Computed values

crystal	symmetry	theory	median phonon energy weighted by contribution to the resistivity at 77 K [meV]
C49 HfSi$_2$	Cmcm, #63	r2SCAN meta-GGA	16
V$_2$B$_3$	Cmcm, #63	r2SCAN meta-GGA	34
PtSbS	P2$_1$3, #198	PBEsol+SOC	9.7
Ti$_5$Ga$_2$N$_3$	R$\bar{3}$m, #166	r2SCAN meta-GGA	21
Ru$_2$Si	Pnma, #62	r2SCAN meta-GGA	17